Simulation summary

With ensemble Monte Carlo (on r2SCAN's valleys corrected by HSE06), we obtain for orthorhombic Be$_4$Si$_3$S$_{10}$ in C222, orthorhombic (bands: hse06, direction: fastest, kelvin: 300, field: 20, length: 50) an electron drift mobility in the field direction from Monte Carlo simulation of 390 cm²/(V s).